r²SCAN predicts that Ra3Am2O7 (I4/mmm, #139) has a formation energy relative to the convex hull of 4 meV atom⁻¹, a cohesive energy per atom of 5.35 eV/atom, an electronic density of states at the Fermi level N(EF) of 0.16 per eV per atom, an unrenormalized Sommerfeld coefficient γ0 of 4.6 mJ/(mol K²), a volumetric mass density of 9.51 g/cm³ and a formation energy with SOC of -3.012 eV/atom.

r²SCAN predicts that IrZn6 (Cmmm, #65) has a formation energy relative to the convex hull of 23 meV atom⁻¹, a cohesive energy per atom of 2.47 eV/atom, an electronic density of states at the Fermi level N(EF) of 0.29 per eV per atom, an unrenormalized Sommerfeld coefficient γ0 of 4.83 mJ/(mol K²), a volumetric mass density of 9.35 g/cm³ and a formation energy with SOC of -0.184 eV/atom.

PBEsol+DMFT gives VMo3S7Se (Cm, #8) a linear specific heat coefficient γ of 7.96 mJ/(mol K²).

r²SCAN predicts that Zn6Ga (R-3) has a formation energy relative to the convex hull of 99 meV atom⁻¹, a cohesive energy per atom of 1.57 eV/atom, an electronic density of states at the Fermi level N(EF) of 0.23 per eV per atom, an unrenormalized Sommerfeld coefficient γ0 of 3.78 mJ/(mol K²) and a volumetric mass density of 6.94 g/cm³.

PBEsol+DMFT gives the (10-10) surface of Ni3In (P63/mmc) (13.7 Å film) a linear specific heat coefficient γ of 32.580 mJ/(mol K²).

r²SCAN predicts that Ag2CuAsO4 (P1, #1) has a constant-volume heat capacity (Cv, 50 K) of 56.8 J/(mol K), a constant-volume heat capacity (Cv, 100 K) of 99.2 J/(mol K), a constant-volume heat capacity (Cv, 200 K) of 141.6 J/(mol K), a constant-volume heat capacity (Cv, 298 K) of 163.2 J/(mol K), a constant-volume heat capacity (Cv, 600 K) of 187.2 J/(mol K) and a constant-volume heat capacity (Cv, 1000 K) of 194.4 J/(mol K).

r²SCAN gives Ba2AuIn7 (P-4m2, #115) a formation energy relative to the convex hull of 35 meV atom⁻¹, a cohesive energy per atom of 2.96 eV/atom, an electronic density of states at the Fermi level N(EF) of 0.34 per eV per atom, an unrenormalized Sommerfeld coefficient γ0 of 8.1 mJ/(mol K²), a volumetric mass density of 7.26 g/cm³ and a formation energy with SOC of -0.533 eV/atom.

r²SCAN+rVV10 gives glassy SiBC:H (37 at.% Si, 18 at.% B, 5 at.% C and 40 at.% H, 1.777 g/cc) (remark: a learned potential made the glass; the alloy has partly unmixed) a S_vib at T = 300 K of 1.58 k_B per atom and a zero-point energy per atom of 153 meV atom⁻¹.

PBEsol+DMFT predicts that B19 TiAu (Pmma, #51) (at 5 GPa) has a linear specific heat coefficient γ of 12.056 mJ/(mol K²).

r²SCAN predicts that ordered Ba0.5Ca0.5ZnSi (P-3m1, #164) has a formation energy relative to the convex hull of 1 meV atom⁻¹, a cohesive energy per atom of 3.23 eV/atom, an electronic density of states at the Fermi level N(EF) of 0.19 per eV per atom, an unrenormalized Sommerfeld coefficient γ0 of 1.38 mJ/(mol K²) and a volumetric mass density of 4.25 g/cm³.

PBEsol+DMFT gives MnCo6 (C2/m, #12) a linear specific heat coefficient γ of 63.224 mJ/(mol K²).

r²SCAN gives ZrPd14Au (P4/mmm) a formation energy relative to the convex hull of 16 meV atom⁻¹, a cohesive energy per atom of 4.40 eV/atom, an electronic density of states at the Fermi level N(EF) of 1.08 per eV per atom, an unrenormalized Sommerfeld coefficient γ0 of 40.5 mJ/(mol K²), a volumetric mass density of 12.01 g/cm³ and a formation energy with SOC of -0.247 eV/atom.

PBEsol+DMFT gives Ni2GaS3 (Cm) (Imm2 order) a linear specific heat coefficient γ of 25.014 mJ/(mol K²).

PET-OMAD-S (machine-learned potential) predicts that ordered In0.5Al0.5P0.5As0.5 (R3m, #160) has a 298.15 K entropy of 60.20 J/(mol K).

PBEsol+DMFT predicts that V2Se3 (Cm) has a linear specific heat coefficient γ of 11.370 mJ/(mol K²).

r²SCAN gives half-Heusler TiPtGe (F-43m, #216) a mean linear thermal expansivity at 300 K of 6.888 10⁻⁶/K, an average Grüneisen parameter at 300 K of 1.593, a Cp at 300 K of 69.90 J/(mol K) and a 298.15 K entropy of 90.66 J/(mol K).

r²SCAN predicts that LaMgPt2Al2 (P-3m1, #164) has a formation energy relative to the convex hull of 16 meV atom⁻¹, a cohesive energy per atom of 5.06 eV/atom, an electronic density of states at the Fermi level N(EF) of 0.52 per eV per atom, an unrenormalized Sommerfeld coefficient γ0 of 7.38 mJ/(mol K²), a volumetric mass density of 8.49 g/cm³ and a formation energy with SOC of -1.019 eV/atom.

PET-OMAD, anharmonic (SCPH), at 300 K, on a structure that the potential relaxed and DFT didn't gives KIrSe2 (R-3m) (temperature: 300) a MLIP-based SCPH volume V at T = 300 K of 22.57 Å^3/atom and a MLP-based SCPH phonon entropy Sph at 300 K of 140.0 J/(mol K).

PBEsol+DMFT predicts that the (100) surface of RuCo2CuAl4 (I4/mmm) (3.9 Å film) has a linear specific heat coefficient γ of 70.176 mJ/(mol K²).

PBEsol+DMFT gives Hf2CrMn3 (R-3m) (+0.75% uniaxial strain along [1-100]) a linear specific heat coefficient γ of 55.926 mJ/(mol K²).

r²SCAN, harmonic gives WRu2Be (Fm-3m) (element: Be) a first phonon band gap edge ratio from r2SCAN (upper/lower, 1 when there is no gap) of 1.32, a zero-point energy (r2SCAN) of 43.0 meV atom⁻¹, a r2SCAN phonon entropy Sph(298 K) of 103.6 J/(mol K), a Be phonon band center from r2SCAN of 361 1/cm, a mean force constant of Be (r2SCAN) of 70 N/m and an RMS displacement of Be along one axis at 0 K (r2SCAN) of 0.0729 Å.

r²SCAN predicts that LaScTeO6 (P-31c, #163) has a constant-volume heat capacity (Cv, 50 K) of 28.8 J/(mol K), a constant-volume heat capacity (Cv, 100 K) of 68.4 J/(mol K), a constant-volume heat capacity (Cv, 200 K) of 132.3 J/(mol K), a constant-volume heat capacity (Cv, 298 K) of 169.2 J/(mol K), a constant-volume heat capacity (Cv, 600 K) of 207.0 J/(mol K) and a constant-volume heat capacity (Cv, 1000 K) of 217.8 J/(mol K).

PBEsol+DMFT gives the (100) surface of YNiZnSi2 (I-4m2) (5.9 Å film) a linear specific heat coefficient γ of 9.235 mJ/(mol K²).

r²SCAN gives Ag9In4 in which Au and Bi respectively replace 7 of 36 Ag and 3 of 16 In atoms (remark: it fails the test of stability) an excess volume relative to the pure elements of -6.13 %, a formation energy of -0.0602 eV/atom and an energy above the convex hull of competing phases of 0.057 eV/atom.